Computed values

hybrid DFT (HSE06) run on AlN, K_i diffusion, singly positive (remark: r2SCAN's barrier changed by +0.34 eV from the smaller supercell to the larger, so it may not be converged in the cell's size; r2SCAN's value in the smaller cell, where this and the later corrections are taken, differs from the larger cell's by 0.35 eV; this method missed its lab check) finished: Em in the (0 0 1) plane = 0.94 eV
r2SCAN on a learned potential's paths run on CaHgSn (P63mc), Ca migration by the vacancy mechanism, path: the easiest finished: E_mig = 1.56 eV
r2SCAN on a learned potential's paths run on Ti3Pd12Zn (P4/mmm, tetragonal), Pd_i diffusion, path: the easiest finished: E_mig = 0.27 eV
CCSD(T) embedded in RPA+ run on Si, diffusion of the N_Si-Va_Si complex, singly negative, unpaired electrons: 2 (remark: The program warned of gap_may_close and lost_moment; The region's orbitals weren't clearly set apart from the rest in both structures, so the two regions may not be alike; The program warned of embedding_orbital_count_uncertain, gap_may_close and lost_moment; this method missed its lab check) finished: energy barrier for migration in three dimensions = 3.23 eV
CCSD(T) embedded in RPA+ run on InP, He migration by the interstitial mechanism, zinc-blende, charge 0 (remark: The region's orbitals weren't clearly set apart from the rest in both structures, so the two regions may not be alike) finished: energy barrier for migration in three dimensions = 0.55 eV
DFT (r2SCAN) run on TiO2 (I41/amd, tetragonal), diffusion of the S_O-Va_O complex, anatase, doubly positive finished: 3D migration energy barrier Em = 1.99 eV
DFT (r2SCAN) run on Y3Al5O12 (Ia-3d, cubic), In_i diffusion, garnet, singly positive finished: 3D migration energy barrier Em = 0.43 eV
RPA+ on HSE06's orbitals run on HfSiO4, Fe_i diffusion, zircon-type, net charge 0, unpaired electrons: 2 (remark: this method missed its lab check) finished: Em along [0 0 1] = 0.44 eV
DFT (r2SCAN) run on AlAs, interstitial vanadium diffusion, doubly positive, unpaired electrons: 3 finished: energy barrier for migration in three dimensions = 1.80 eV
hybrid DFT (HSE06) run on SrTiO3 (I4/mcm, tetragonal), As_i diffusion, tetragonal, triply positive (remark: At the highest saddle the closed shell isn't the lowest electronic state) finished: 3D migration energy barrier Em = 2.00 eV
DFT (r2SCAN) run on ZrSiO4 (I41/amd), H migration by the interstitial mechanism, zircon-type, charge -1 finished: 3D migration energy barrier Em = 0.38 eV
DFT (r2SCAN) run on LiTaO3 (R3c, rhombohedral), Co_i diffusion, rhombohedral, singly positive, unpaired electrons: 2 finished: Em in the (0 0 1) plane = 1.15 eV, upper limit of the migration energy for three-dimensional diffusion = 1.53 eV
DFT (r2SCAN) run on SnO (P4/nmm, tetragonal), As_i diffusion, tetragonal, singly negative finished: Em in the (0 0 1) plane = 0.92 eV, upper limit of the migration energy for three-dimensional diffusion = 1.69 eV
RPA+ on HSE06's orbitals run on KF, K migration by the vacancy mechanism, rock-salt, charge -1 finished: migration energy for a nearest-neighbour jump of 3.76 Å = 0.77 eV
CCSD(T) embedded in RPA+ run on BN, He_i diffusion, zinc-blende, net charge 0 (remark: this method missed its lab check) finished: energy barrier for migration in three dimensions = 2.44 eV
RPA+ on r2SCAN's orbitals run on ZnO, diffusion of the Cd_Zn-Va_Zn complex, doubly negative (remark: this method missed its lab check) finished: energy barrier for migration in three dimensions = 1.16 eV
hybrid DFT (HSE06) run on HfO2, O migration by the vacancy mechanism, polar orthorhombic, charge +2 (remark: not checked against measurements) finished: activation barrier for one jump of 2.65 Å (third-shortest jump length) = 0.72 eV
DFT (r2SCAN) run on ordered Hf0.5Zr0.5O2 (Pc, monoclinic), As_i diffusion, ordered ferroelectric, net charge +5 finished: Em along [1 0 0] = 2.52 eV, upper bound on the migration barrier in the (0 1 0) plane = 2.97 eV, upper limit of the migration energy for three-dimensional diffusion = 3.85 eV
DFT (r2SCAN) run on ZnS (F-43m, cubic), diffusion of the Si_Zn-Va_Zn complex, zinc-blende, net charge 0 finished: 3D migration energy barrier Em = 2.27 eV, highest transition-state energy among solute hops = 2.27 eV
CCSD(T) embedded in RPA+ run on GaAs, He migration by the interstitial mechanism, zinc-blende, charge 0 (remark: The region's orbitals weren't clearly set apart from the rest in both structures, so the two regions may not be alike) finished: energy barrier for migration in three dimensions = 0.69 eV
HSE06 on a learned potential's paths run on LiMnFeF6 (P321), Li migration by the interstitial mechanism, charge: 1, path: the easiest finished: E_mig = 0.19 eV
hybrid DFT (HSE06) run on La2O3, C migration by the interstitial mechanism, hexagonal, charge +4 (remark: The lowest form's or the saddle's largest moves, in the smaller cell and then in HSE06, add up to over 0.8 Å, so HSE06's value is less sure; In earlier runs, with structures that HSE06 relaxed itself, its barrier was 1.57 eV, so r2SCAN's may not suit this or the later methods; this method missed its lab check) finished: Em in the (0 0 1) plane = 1.47 eV
RPA+ on r2SCAN's orbitals run on Ga2O3, O migration by the vacancy mechanism, β-phase, charge +2 (remark: not checked against measurements) finished: migration energy for a nearest-neighbour jump of 2.61 Å = 1.67 eV
r2SCAN on a learned potential's paths run on Sc2RuAu (P4/mmm, tetragonal), Sc vacancy hopping, path: the easiest finished: E_mig = 0.99 eV